- Li2RuNbO6 (Pc): r2SCAN net moment per formula unit 0.00 μB
- Rh7Ho4Ge6 (Im-3m, cubic): r2SCAN (remark: 4f moments left out) net moment per formula unit 0.00 μB
- Ru2HfSc2La2Ba2As2O8 (I4/mmm, tetragonal): r2SCAN net moment per formula unit 0.00 μB
- SrMn3O7 (Pmmn): r2SCAN net moment per formula unit 0.00 μB
- Ti2WO6 (P-31m, trigonal): PBEsol net moment per formula unit 1.60 μB
- Li7V5O12 (C2/m): r²SCAN+U net moment per formula unit 0.00 μB
- VThF6 (Fm-3m, cubic): r²SCAN+U (remark: the magnetic order is undecided) net moment per formula unit 0.00 μB
- WTlCsCl6 (P312, trigonal): r²SCAN+U+rVV10 net moment per formula unit 0.00 μB
- SnSc3N (Pm-3m, cubic): r²SCAN+rVV10 net moment per formula unit 0.00 μB
- PbBrCl3 (I4mm, tetragonal): rev-vdW-DF2 net moment per formula unit 0.00 μB
- Be4TeS3 (Pmn21, orthorhombic): HSE06 net moment per formula unit 0.00 μB
- Sr4As2O (I4/mmm): r²SCAN+rVV10 net moment per formula unit 0.00 μB